With r2SCAN, we obtain for cesium lead hafnium oxide (Cs₂PbHf₂O₆) (P2₁) a unit cell volume (22 atoms) of 415.6 Å³.
With BEEF-vdW, we obtain for yuanjiangite (AuSn) a unit cell volume of 99.60 Å³ and a number of formula units Z of 2.
With r2SCAN, we obtain for Sc3GeN2 (P63/mmc) a unit cell volume (Z = 2) of 167.8 Å³ and a volume per atom of 13.98 Å³.
With r2SCAN, we obtain for barium copper niobium oxide (BaCu₃NbO₅) (I4mm) a unit-cell volume (Z = 2) of 326.6 Å³ and a volume per atom of 16.33 Å³.
With r2SCAN, we obtain for As3 Ga2 In2 Sb1 (R3m) a unit cell volume (hexagonal axes) of 653.5 Å³, a number of atoms in the cell of 24 and a volume per atom of 27.23 Å³.
With r2SCAN, we obtain for strontium superoxide (I4/mcm) a unit cell volume of 275.0 Å³, a number of atoms in the cell of 20 and a volume per atom of 13.75 Å³.
With MACE-MPA-0 (machine-learned potential), we obtain for Cr3Fe3Sn2 (P-6m2) a volume of the conventional unit cell of 112.9 Å³ and a number of formula units Z of 1.
Calculations on As1 Hf1 P1 Zr1 (P6̄m2) with MACE-MPA-0 (machine-learned potential) yield a unit cell volume of 153.4 Å³ and a number of formula units Z of 2.